Compound	Space group	Theory	Result
CrFe4	Fmmm	DFT-r2SCAN	field gradient Vzz (Cr) -0.78 ×10²¹ V/m²; field gradient's asymmetry (Cr) 0.63; quadrupole coupling size (Cr) 2.84 MHz; highest NQR line (Cr) 1.51 MHz
Al$_{4}$Ga$_{2}$Sr$_{3}$	C2/m	DFT-r2SCAN	field gradient Vzz (Ga) 4.79 ×10²¹ V/m²; field gradient's asymmetry (Ga) 0.29; quadrupole coupling size (Ga) 19.8 MHz; highest NQR line (Ga) 10.0 MHz
Pt$_{3}$Sr$_{2}$O$_{8}$	R$\bar{3}$m	DFT-r2SCAN	field gradient Vzz (Sr) -10.2 ×10²¹ V/m²; field gradient's asymmetry (Sr) 0.00; quadrupole coupling size (Sr) 75.5 MHz; highest NQR line (Sr) 12.6 MHz
Au$_{3}$Ge$_{2}$Bi$_{2}$	C2/m	r²SCAN+rVV10	field gradient Vzz (Ge) -6.33 ×10²¹ V/m²; field gradient's asymmetry (Ge) 0.54; quadrupole coupling size (Ge) 30.0 MHz; highest NQR line (Ge) 4.88 MHz; field gradient Vzz (Bi) 18.6 ×10²¹ V/m²; field gradient's asymmetry (Bi) 0.98
PtTeCl2	P21/m	r²SCAN+rVV10	field gradient Vzz (Te) 62.5 ×10²¹ V/m²; field gradient's asymmetry (Te) 0.53
Ni$_{2}$Ta$_{3}$Zr	Fmm2	DFT-r2SCAN	field gradient Vzz (Zr) -7.67 ×10²¹ V/m²; field gradient's asymmetry (Zr) 0.68; quadrupole coupling size (Zr) 32.7 MHz; highest NQR line (Zr) 9.11 MHz; field gradient Vzz (Ni) 2.91 ×10²¹ V/m²; field gradient's asymmetry (Ni) 0.31
C$_{24}$H$_{26}$N$_{2}$O$_{2}$Si$_{2}$	P$\bar{1}$	r²SCAN+rVV10	field gradient Vzz (N) -8.04 ×10²¹ V/m²; field gradient's asymmetry (N) 0.05; quadrupole coupling size (N) 3.97 MHz; highest NQR line (N) 3.02 MHz; field gradient Vzz (Si) 4.43 ×10²¹ V/m²; field gradient's asymmetry (Si) 0.06
Al$_{2}$Ga$_{2}$Ca	P4/nmm	DFT-r2SCAN	field gradient Vzz (Ca) 0.78 ×10²¹ V/m²; field gradient's asymmetry (Ca) 0.00; quadrupole coupling size (Ca) 0.766 MHz; highest NQR line (Ca) 0.164 MHz
RuMgLa$_{2}$Sr	P4/mmm	DFT-r2SCAN	field gradient Vzz (La) 6.46 ×10²¹ V/m²; field gradient's asymmetry (La) 0.78; quadrupole coupling size (La) 32.2 MHz; highest NQR line (La) 6.45 MHz; field gradient Vzz (Mg) -3.28 ×10²¹ V/m²; field gradient's asymmetry (Mg) 0.00
ZrHfLaN$_{3}$	P2$_{1}$/m	DFT-r2SCAN	field gradient Vzz (La) -5.43 ×10²¹ V/m²; field gradient's asymmetry (La) 0.71; quadrupole coupling size (La) 27.1 MHz; highest NQR line (La) 5.49 MHz; field gradient Vzz (Hf) -15.2 ×10²¹ V/m²; field gradient's asymmetry (Hf) 0.59
Co$_{5}$Mn$_{2}$SiB$_{2}$	P4/mbm	DFT-r2SCAN	field gradient Vzz (Mn) 2.77 ×10²¹ V/m²; field gradient's asymmetry (Mn) 0.80; quadrupole coupling size (Mn) 22.1 MHz; highest NQR line (Mn) 6.04 MHz; field gradient Vzz (Si) 1.84 ×10²¹ V/m²; field gradient's asymmetry (Si) 0.00
ZnLa$_{5}$Se$_{4}$	I4/mmm	r²SCAN+rVV10	field gradient Vzz (Zn) -5.73 ×10²¹ V/m²; field gradient's asymmetry (Zn) 0.00; quadrupole coupling size (Zn) 16.9 MHz; highest NQR line (Zn) 5.07 MHz
In$_{5}$La$_{6}$Ca	Immm	DFT-r2SCAN	field gradient Vzz (Ca) 1.07 ×10²¹ V/m²; field gradient's asymmetry (Ca) 0.65; quadrupole coupling size (Ca) 1.05 MHz; highest NQR line (Ca) 0.215 MHz
K$_{3}$H$_{2}$Br	P$\bar{3}$m1	r²SCAN+rVV10	field gradient Vzz (H) -0.019 ×10²¹ V/m²; field gradient's asymmetry (H) 0.00; quadrupole coupling size (H) 0.0013 MHz; highest NQR line (H) 0.001 MHz; field gradient Vzz (Br) 5.04 ×10²¹ V/m²; field gradient's asymmetry (Br) 0.00
IrLaSiP	P4/nmm	DFT-r2SCAN	field gradient Vzz (La) 6.43 ×10²¹ V/m²; field gradient's asymmetry (La) 0.00; quadrupole coupling size (La) 32.0 MHz; highest NQR line (La) 6.87 MHz; field gradient's asymmetry (Si) 0.00
Y4RuIr3	P4/mmm	DFT-r2SCAN	field gradient Vzz (Ru) 2.61 ×10²¹ V/m²; field gradient's asymmetry (Ru) 0.00; quadrupole coupling size (Ru) 29.0 MHz; highest NQR line (Ru) 8.69 MHz
Pt$_{4}$SrP$_{6}$	C2/c	DFT-r2SCAN	field gradient Vzz (Sr) -3.55 ×10²¹ V/m²; field gradient's asymmetry (Sr) 0.41; quadrupole coupling size (Sr) 26.2 MHz; highest NQR line (Sr) 4.31 MHz
Ag$_{2}$MgLa	P6$_{3}$/mmc	DFT-r2SCAN	field gradient Vzz (La) -3.45 ×10²¹ V/m²; field gradient's asymmetry (La) 0.00; quadrupole coupling size (La) 17.2 MHz; highest NQR line (La) 3.68 MHz; field gradient Vzz (Mg) 1.94 ×10²¹ V/m²; field gradient's asymmetry (Mg) 0.00
Co$_{12}$NdB$_{6}$	R$\bar{3}$m	DFT-r2SCAN	field gradient Vzz (B) 0.69 ×10²¹ V/m²; field gradient's asymmetry (B) 0.63; quadrupole coupling size (B) 0.676 MHz; highest NQR line (B) 0.359 MHz
GaNi$_{7}$Sb$_{2}$	I4/mmm	DFT-r2SCAN	field gradient Vzz (Ga) -1.88 ×10²¹ V/m²; field gradient's asymmetry (Ga) 0.00; quadrupole coupling size (Ga) 7.76 MHz; highest NQR line (Ga) 3.88 MHz; field gradient Vzz (Sb) -10.8 ×10²¹ V/m²; field gradient's asymmetry (Sb) 0.00
TiKCsS$_{3}$	C2/c	r²SCAN+rVV10	field gradient Vzz (Cs) -4.67 ×10²¹ V/m²; field gradient's asymmetry (Cs) 0.12; quadrupole coupling size (Cs) 0.387 MHz; highest NQR line (Cs) 0.083 MHz; field gradient Vzz (K) 1.34 ×10²¹ V/m²; field gradient's asymmetry (K) 0.16
Ag$_{3}$Ca$_{10}$Sr	Fm$\bar{3}$m	DFT-r2SCAN	field gradient Vzz (Sr) 0.00 ×10²¹ V/m²; field gradient Vzz (Ag) 1.03 ×10²¹ V/m²; field gradient's asymmetry (Ag) 0.00
ScP$_{2}$S$_{6}$	R3	r²SCAN+rVV10	field gradient Vzz (Sc) -1.46 ×10²¹ V/m²; field gradient's asymmetry (Sc) 0.00; quadrupole coupling size (Sc) 7.79 MHz; highest NQR line (Sc) 1.67 MHz
BaSr2CoO5	I4/mcm	r²SCAN+U	field gradient Vzz (Ba) -9.87 ×10²¹ V/m²; field gradient's asymmetry (Ba) 0.00; quadrupole coupling size (Ba) 56.3 MHz; highest NQR line (Ba) 28.2 MHz; field gradient Vzz (Sr) -7.62 ×10²¹ V/m²; field gradient's asymmetry (Sr) 0.27